Calculated properties

compound  space group  functional  states at the Fermi level [per eV per atom]
Sr3Ga8Al3  Immm  DFT-r2SCAN  0.34
MoPt₆Cu  #123  DFT-r2SCAN  0.63
Ba₂Au₃Ga₄Si  #115  DFT-r2SCAN  0.51
BaCa₁₀Mg₂  #69  DFT-r2SCAN  1.15
Sr₃Ca₅Mn₄Fe₄O₂₄  #8  r2SCAN+U  0.10
LaZn4Ge3  P4/mmm  DFT-r2SCAN  0.22
Ta₂V₃Ge  #194  DFT-r2SCAN  1.14
Sr3Ge5  Fdd2  DFT-r2SCAN  0.19
Mn2Al5  C2/m  DFT-r2SCAN  0.38
MgSn₃  #194  DFT-r2SCAN  0.48
Mg₁₄GaSi  #38  DFT-r2SCAN  0.37
Sc₂AuAs  #63  DFT-r2SCAN  0.43
SrRh₂Sn₂  #139  DFT-r2SCAN  0.33
Ba₁₀MnRu₄O₂₀  #139  r2SCAN+U  0.32
Ti₆C₄As  #63  DFT-r2SCAN  0.22
BiIn₄SnS₈  #160  r2SCAN+rVV10  0.17